First-principles data

Calculations on YZr5 in Amm2 with DFT (r2SCAN) yield a modulus of rigidity of 43.2 GPa, a Young's modulus of 110 GPa, a Poisson's ratio (μ) of 0.28, a mass density of 6.11 g/cc, a bulk modulus of elasticity of 81.8 GPa and a universal elastic anisotropy (AU) of 0.10.
Calculations on Sr3In2Sn4 in C2/m with DFT (r2SCAN) yield a modulus of rigidity of 19.5 GPa, a Young's modulus of 49.9 GPa, a Poisson's ratio (μ) of 0.28, a mass density of 5.61 g/cc, a bulk modulus of elasticity of 37.2 GPa and a universal elastic anisotropy (AU) of 1.0.
With DFT (r2SCAN), we obtain for Sr2Pt10H in Cmm2 a modulus of rigidity of 68 GPa and a Young's modulus of 179 GPa.
With DFT (r2SCAN), we obtain for Pt6InGa in P4/mmm a modulus of rigidity of 70.8 GPa, a Young's modulus of 192 GPa, a Poisson's ratio (μ) of 0.36, a mass density of 18.1 g/cc, a bulk modulus of elasticity of 229 GPa and a universal elastic anisotropy (AU) of 0.38.
Calculations on Ni3Fe2(SeO3)6·2H2O in P-1 with r²SCAN+U+rVV10 yield a modulus of rigidity of 33 GPa and a Young's modulus of 81 GPa.
Calculations on Pd4Zn2GaSn in P4/mmm with DFT (r2SCAN) yield a modulus of rigidity of 34.0 GPa, a Young's modulus of 94.9 GPa, a Poisson's ratio (μ) of 0.40, a mass density of 10.3 g/cc, a bulk modulus of elasticity of 152 GPa and a universal elastic anisotropy (AU) of 3.6.
Calculations on NbMn4Sn in F-43m with DFT (r2SCAN) yield a modulus of rigidity of 63.9 GPa, a Young's modulus of 154 GPa, a Poisson's ratio (μ) of 0.21, a mass density of 8.16 g/cc, a bulk modulus of elasticity of 88.0 GPa and a universal elastic anisotropy (AU) of 0.09.
With DFT (r2SCAN), we obtain for antiperovskite Sc3AlC a modulus of rigidity of 91 GPa and a Young's modulus of 212 GPa.
With DFT (r2SCAN), we obtain for CaMgS2 in R-3m a modulus of rigidity of 45 GPa and a Young's modulus of 112 GPa.
Calculations on Ba2Pd4AuGa3 in P-4m2 with DFT (r2SCAN) yield a modulus of rigidity of 16.8 GPa, a Young's modulus of 47.2 GPa, a Poisson's ratio (μ) of 0.40, a mass density of 8.53 g/cc, a bulk modulus of elasticity of 79.4 GPa and a universal elastic anisotropy (AU) of 0.60.
Calculations on lithium aluminum disulfide in I-42d with DFT (r2SCAN) yield a modulus of rigidity of 25 GPa and a Young's modulus of 63 GPa.
Calculations on C10H16CaCuO10 in P-1 with r²SCAN+rVV10 yield a modulus of rigidity of 8.5 GPa, a Young's modulus of 22.5 GPa, a Poisson's ratio (μ) of 0.33, a mass density of 1.88 g/cc, a bulk modulus of elasticity of 19.9 GPa and a universal elastic anisotropy (AU) of 10.
Calculations on ZrPt9Sn2 in P4/mmm with DFT (r2SCAN) yield a modulus of rigidity of 73.6 GPa, a Young's modulus of 199 GPa, a Poisson's ratio (μ) of 0.35, a mass density of 17.7 g/cc, a bulk modulus of elasticity of 225 GPa and a universal elastic anisotropy (AU) of 0.29.
Calculations on C16H14O10 in P-1 with r²SCAN+rVV10 yield a modulus of rigidity of 8.1 GPa, a Young's modulus of 21.4 GPa, a Poisson's ratio (μ) of 0.33, a mass density of 1.72 g/cc, a bulk modulus of elasticity of 16.0 GPa and a universal elastic anisotropy (AU) of 11.
Calculations on Ba2RuN2 in I4/mmm with DFT (r2SCAN) yield a modulus of rigidity of 25.8 GPa, a Young's modulus of 67.9 GPa, a Poisson's ratio (μ) of 0.32, a mass density of 5.91 g/cc, a bulk modulus of elasticity of 61.1 GPa and a universal elastic anisotropy (AU) of 0.67.
With DFT (r2SCAN), we obtain for LiOH·H2O in C2/m a modulus of rigidity of 16.7 GPa and a Young's modulus of 43.7 GPa.
With r²SCAN+rVV10, we obtain for β-gallium selenide in P63/mmc a modulus of rigidity of 20 GPa and a Young's modulus of 49 GPa.
With DFT (r2SCAN), we obtain for VMn2Al3 in P4mm a modulus of rigidity of 70.4 GPa, a Young's modulus of 170 GPa, a Poisson's ratio (μ) of 0.21, a mass density of 4.74 g/cc, a bulk modulus of elasticity of 95.6 GPa and a universal elastic anisotropy (AU) of 1.6.
Calculations on Y2ZrSi2 in P4/mbm with DFT (r2SCAN) yield a modulus of rigidity of 67 GPa and a Young's modulus of 161 GPa.
With r²SCAN+U, we obtain for NiSbAsO6 in P-31c a modulus of rigidity of 83.0 GPa, a Young's modulus of 212 GPa, a Poisson's ratio (μ) of 0.28, a mass density of 6.13 g/cc, a bulk modulus of elasticity of 150 GPa and a universal elastic anisotropy (AU) of 0.52.
Calculations on HfSnSi4O12 in C2/c with DFT (r2SCAN) yield a modulus of rigidity of 56 GPa and a Young's modulus of 140 GPa.
With DFT (r2SCAN), we obtain for Ag8Cu8Hg8CrGe7S32 in I-4 a modulus of rigidity of 21 GPa and a Young's modulus of 58 GPa.
With DFT (r2SCAN), we obtain for Sc3Zn11 in Immm a modulus of rigidity of 37.3 GPa, a Young's modulus of 98.6 GPa, a Poisson's ratio (μ) of 0.32, a mass density of 6.33 g/cc, a bulk modulus of elasticity of 91.9 GPa and a universal elastic anisotropy (AU) of 2.6.
Calculations on ScNbO4 in Pnc2 with DFT (r2SCAN) yield a modulus of rigidity of 70.0 GPa, a Young's modulus of 184 GPa, a Poisson's ratio (μ) of 0.32, a mass density of 4.78 g/cc, a bulk modulus of elasticity of 164 GPa and a universal elastic anisotropy (AU) of 0.44.
Calculations on ScHfN in P3m1 with DFT (r2SCAN) yield a modulus of rigidity of 72.8 GPa, a Young's modulus of 186 GPa, a Poisson's ratio (μ) of 0.28, a mass density of 8.36 g/cc, a bulk modulus of elasticity of 138 GPa and a universal elastic anisotropy (AU) of 2.5.
With DFT (r2SCAN), we obtain for ZrAl3-type MgPd3 a modulus of rigidity of 43.0 GPa, a Young's modulus of 117 GPa, a Poisson's ratio (μ) of 0.36, a mass density of 9.39 g/cc, a bulk modulus of elasticity of 144 GPa and a universal elastic anisotropy (AU) of 2.4.
With DFT (r2SCAN), we obtain for W2Al4Si in C2/m a modulus of rigidity of 125 GPa and a Young's modulus of 301 GPa.
With DFT (r2SCAN), we obtain for KBaGdWO6 in F-43m a modulus of rigidity of 76 GPa and a Young's modulus of 194 GPa.
Calculations on MgZnS2 in Pmc21 with DFT (r2SCAN) yield a modulus of rigidity of 25.9 GPa, a Young's modulus of 68.9 GPa, a Poisson's ratio (μ) of 0.33, a mass density of 3.02 g/cc, a bulk modulus of elasticity of 68.0 GPa and a universal elastic anisotropy (AU) of 0.15.
Calculations on BaLa4Ag5 in P4/mmm with DFT (r2SCAN) yield a modulus of rigidity of 16.8 GPa, a Young's modulus of 45.0 GPa, a Poisson's ratio (μ) of 0.34, a mass density of 7.09 g/cc, a bulk modulus of elasticity of 47.4 GPa and a universal elastic anisotropy (AU) of 0.21.
With DFT (r2SCAN), we obtain for Hf6RuSn2 in P-62m a modulus of rigidity of 58.8 GPa, a Young's modulus of 153 GPa, a Poisson's ratio (μ) of 0.30, a mass density of 12.3 g/cc, a bulk modulus of elasticity of 127 GPa and a universal elastic anisotropy (AU) of 0.61.
Calculations on CsVF4 in P2/c with r²SCAN+U yield a modulus of rigidity of 24.8 GPa, a Young's modulus of 61.4 GPa, a Poisson's ratio (μ) of 0.24, a mass density of 4.35 g/cc, a bulk modulus of elasticity of 39.5 GPa and a universal elastic anisotropy (AU) of 0.71.